Compound & Symmetry & System & Theory & Longest Hf bond length in the first coordination shell [Å] & Perpendicular strain ε⊥ along the (010) normal [%] \\
\hline
C49 hafnium disilicide & Cmcm & under biaxial strain of +1% in the (010) plane & r2SCAN & 2.947 & -0.828 \\